First-principles data

Ba2ZrF8 in Pnma, (011) surface, ending in F over Ba, F, F and 2 F by DFT-r2SCAN -> surface energy 0.49 J/m2
RbCrCl3 in C2/c, (100) surface, 12.0 Å film by DFT-PBEsol (remark: not the ground state) -> surface energy 0.11 J/m2
3R-CuRhO2, (10-11) facet by r2SCAN+rVV10 -> surface energy 1.94 J/m2
tetragonal SrAu2ZnGa in I-4m2, (100) facet, slab thickness = 6.4 Å by DFT-HSE06 (remark: doubtful: it includes the strain energy of another functional's geometry) -> surface energy 0.81 J/m2
cubic Lu2Sc6N7 in Fm-3m, (100) facet by DFT-r2SCAN -> surface energy 1.30 J/m2
LaYPt2Ga2 in P-3m1, (0001) surface, ending in half a plane of La over PtGa by DFT-r2SCAN -> surface energy 1.19 J/m2
tetragonal RhSn4 in I41/acd, (103) facet by DFT-r2SCAN -> surface energy 0.72 J/m2
orthorhombic Ba4In6O13 in Iba2, (100) facet by DFT-r2SCAN -> surface energy 0.92 J/m2
triclinic hafnium titanate in P-1, (010) facet, top layer O, then O and Ti by DFT-r2SCAN -> surface energy 1.54 J/m2
orthorhombic VRh in Cmmm, (110) facet, top layer Rh, then V by DFT-r2SCAN -> surface energy 2.45 J/m2
tetragonal LuB2C2 in P4/mbm, (001) facet, top layer half a layer of Lu, then B2C2 by DFT-r2SCAN -> surface energy 1.73 J/m2
Rb3Bi2I6Br3 in P21/c, (001) surface by r2SCAN+rVV10 -> surface energy 0.14 J/m2
MgWO4 in P2/c, (001) surface, ending in O over O and MgW by DFT-r2SCAN -> surface energy 0.62 J/m2
monoclinic FeAuSb4 in P21/c, (010) facet, slab thickness = 9.6 Å by DFT-HSE06 (remark: doubtful: it includes the strain energy of another functional's geometry) -> surface energy 0.66 J/m2
tetragonal Mg2GeSe4 in I-42m, (101) facet, slab thickness = 5.2 Å by DFT-r2SCAN -> surface energy 0.24 J/m2
rhombohedral La2AsTe in R-3m, (10-10) facet, slab thickness = 11.4 Å by DFT-HSE06 (remark: doubtful: it includes the strain energy of another functional's geometry) -> surface energy 1.11 J/m2
orthorhombic selenium dioxide in P212121, (101) facet by r2SCAN+rVV10 -> surface energy 0.26 J/m2
hexagonal MoRuGe in P-6m2, (11-20) facet, slab thickness = 10.5 Å by DFT-HSE06 (remark: doubtful: it includes the strain energy of another functional's geometry) -> surface energy 2.49 J/m2
AlSiCN in P3m1, (11-20) surface by DFT-r2SCAN -> surface energy 2.66 J/m2
Zr2Ru5Si3 in Cmc21, (021) surface by DFT-r2SCAN -> surface energy 2.31 J/m2
CaY2Ru in P4/mmm, (110) surface, 9.6 Å film by DFT-PBEsol -> surface energy 0.97 J/m2
Ti6N5 in C2/m, (10-1) surface by DFT-r2SCAN -> surface energy 1.69 J/m2
TlNiO3 in Pnma, (001) surface, 7.8 Å film by DFT-r2SCAN -> surface energy 1.12 J/m2
rhombohedral Fe4Ni in R-3m, (10-11) facet, slab thickness = 8.4 Å by BEEF-vdW (remark: doubtful: it includes the strain energy of another functional's geometry) -> surface energy 2.26 J/m2
Cs2NiTe2 in Cmmm, (201) surface, no spin by r2SCAN+rVV10 -> surface energy 0.35 J/m2
triclinic As15Te2S16Br15 in P1, (30-2) facet by r2SCAN+rVV10 -> surface energy 0.19 J/m2
Re2Al in I4/mmm, (110) surface by DFT-PBEsol -> surface energy 2.94 J/m2
hexagonal Zr2NiAsP in P63/mmc, (11-20) facet, slab thickness = 7.6 Å by DFT-HSE06 (remark: doubtful: it includes the strain energy of another functional's geometry) -> surface energy 1.90 J/m2
monoclinic AcNi2As2 in P21/m, (201) facet, non-spin-polarized by DFT-r2SCAN (remark: perhaps lowered by a distortion) -> surface energy 1.00 J/m2
rhombohedral Sc2HfB4N in R-3m, (01-18) facet by DFT-r2SCAN -> surface energy 2.37 J/m2
hexagonal ScHf3Zr2 in P-62m, (10-12) facet by DFT-r2SCAN -> surface energy 2.02 J/m2
hexagonal TaMoSi in P-62m, (10-10) facet, slab thickness = 17.9 Å by DFT-r2SCAN -> surface energy 2.91 J/m2